Formula  Space group  Functional  Result
orthorhombic CaBi$_{2}$O$_{10}$P$_{2}$  Fdd2  DFT-r2SCAN  ⟨V$_{Bader}$⟩(Ca) 12.9 Å^3; ⟨V$_{Bader}$⟩(Bi) 18.0 Å^3; ⟨V$_{Bader}$⟩(P) 2.8 Å^3; ⟨V$_{Bader}$⟩(O) 16.0 Å^3
CdInSbTe  R3m  r²SCAN+rVV10  ⟨V$_{Bader}$⟩(Cd) 25.4 Å^3; ⟨V$_{Bader}$⟩(In) 27.0 Å^3; ⟨V$_{Bader}$⟩(Sb) 41.9 Å^3; ⟨V$_{Bader}$⟩(Te) 44.5 Å^3
tetragonal Bi$_{2}$Ca$_{2}$Ra$_{2}$S  I4/mmm  r²SCAN+rVV10  ⟨V$_{Bader}$⟩(Ra) 37.7 Å^3; ⟨V$_{Bader}$⟩(Ca) 15.1 Å^3; ⟨V$_{Bader}$⟩(Bi) 63.2 Å^3; ⟨V$_{Bader}$⟩(S) 30.1 Å^3
tetragonal PdCaP  I4$_{1}$md  DFT-r2SCAN  ⟨V$_{Bader}$⟩(Ca) 13.3 Å^3; ⟨V$_{Bader}$⟩(Pd) 22.6 Å^3; ⟨V$_{Bader}$⟩(P) 23.1 Å^3
AuRu(PO4)2  P-1  DFT-r2SCAN  ⟨V$_{Bader}$⟩(Au) 22.0 Å^3; ⟨V$_{Bader}$⟩(Ru) 10.4 Å^3; ⟨V$_{Bader}$⟩(P) 2.9 Å^3; ⟨V$_{Bader}$⟩(O) 14.1 Å^3
rhombohedral La$_{4}$N$_{3}$S  R$\bar{3}$m  DFT-r2SCAN  ⟨V$_{Bader}$⟩(La) 20.8 Å^3; ⟨V$_{Bader}$⟩(N) 17.3 Å^3; ⟨V$_{Bader}$⟩(S) 27.0 Å^3
monoclinic Ga$_{2}$CuSr$_{8}$  C2/m  DFT-r2SCAN  ⟨V$_{Bader}$⟩(Sr) 28.8 Å^3; ⟨V$_{Bader}$⟩(Cu) 63.3 Å^3; ⟨V$_{Bader}$⟩(Ga) 63.0 Å^3
cubic HfPtBa$_{2}$O$_{6}$  Fm$\bar{3}$m  DFT-r2SCAN  ⟨V$_{Bader}$⟩(Ba) 21.2 Å^3; ⟨V$_{Bader}$⟩(Pt) 12.0 Å^3; ⟨V$_{Bader}$⟩(Hf) 9.7 Å^3; ⟨V$_{Bader}$⟩(O) 12.2 Å^3